Tl2GeO3 [Cmc21] by r2SCAN+rVV10 => E_exf per unit area 24.5 meV Å⁻², exfoliation energy 55 meV/atom, ionization potential of the 2D sheet 5.51 eV, electron affinity of the monolayer 2.38 eV
Nb3SeICl6 [P3m1] by r2SCAN+rVV10 => E_exf per unit area 16.0 meV Å⁻², exfoliation energy 61 meV/atom, ΔV_vac across the monolayer 0.88 eV, monolayer thickness between outermost atomic centers 3.70 Å, lattice strain on going from bulk to free-standing monolayer 0.0 %
Sb3AsS6 [Cmc21] by r2SCAN+rVV10 => E_exf per unit area 20.3 meV Å⁻², exfoliation energy 70 meV/atom, rigid-layer exfoliation energy 26.7 meV Å⁻², exfoliation energy relative to a lower-energy bulk stacking 20.8 meV Å⁻²
B2S2O9 [C2] by r2SCAN+rVV10 => E_exf per unit area 14.9 meV Å⁻², exfoliation energy without dispersion correction 1.7 meV Å⁻²